First-principles data

According to r2SCAN+rVV10, PTeS3 (space group P21/c) has a m_e* (22° from [101]) of 0.60 m₀, a m_e* (8° from [10−1]) of 2.4 m₀ and a m_e*[010] of 4.5 m₀. At the r2SCAN level, Sn4Ca3SrO12 (space group Pm) shows an electron effective mass m_e* at 2° from c of 0.38 m₀, a m_e*[010] of 0.42 m₀ and an effective electron mass at 2° to the a* axis of 0.45 m₀.